Simulation summary

Mg2ZnTe3 (space group Cc), at 300 K by r2SCAN+rVV10 → κ_lat 10 W m-1 K-1, lattice thermal conductivity κ_pure of isotopically pure material 10 W m-1 K-1, lattice thermal conductivity including grain-boundary scattering (100 nm grains) 3.9 W m-1 K-1, lattice thermal diffusivity 8.0 mm²/s, isochoric volumetric heat capacity 1.24 MJ/(m³ K), anharmonic linewidth/frequency (heat-capacity-weighted, %) 0.96
glaserite-type K3YV2O8, CB electrons by r2SCAN+SOC → thermopower S with 1e+18 carriers/cm³ at 300 K -619 μV/K, thermopower S with 1e+19 carriers/cm³ at 300 K -422 μV/K, thermopower S with 1e+20 carriers/cm³ at 300 K -234 μV/K, thermopower S with 1e+21 carriers/cm³ at 300 K -86 μV/K
TlNi2S3 (space group P-3m1) by r²SCAN → 6s orbital population per Tl atom (occupied states) 1.9, occupied Tl 6s band center relative to the valence band maximum -5.16 eV, 6p orbital population per Tl atom (occupied states) 1.1, 3d orbital population per Ni atom (occupied states) 8.6, occupied Ni 3d band center relative to the valence band maximum -2.12 eV, 3p orbital population per S atom (occupied states) 4.5
Cu4Au3In (space group Pmma) by r²SCAN → interband ε2 at 3 eV 7.5, interband ε2 at 5 eV 5.2
Zr3ZnAl3 (space group C2/m) by r²SCAN → ħω_p 4.17 eV, RMS Fermi velocity 4.86 ×10⁵ m/s, ρ·λ 14.1 ×10⁻¹⁶ Ω m², minimum plasma energy ħω_p 2.43 eV, ωp,max 5.92 eV, product of resistivity and electron mean free path along the most favourable axis 7.19 ×10⁻¹⁶ Ω m²
Ga3VO7 (space group R3m) by r²SCAN → mean atomic volume 11.9 Å3/atom
LiTiCoH6 (space group F-43m) by r²SCAN → energy above the hull (EAH) 46 meV atom⁻¹, cohesive energy 3.06 eV atom⁻¹, calculated density 3.32 g/cc
CuGaTeSe (space group Cc), vacancy on the Cu sublattice by r2SCAN+rVV10 with HSE06 band edges → (0/-1) level relative to the valence band maximum 0.04 eV, (0/-1) level's depth below the conduction band minimum 1.32 eV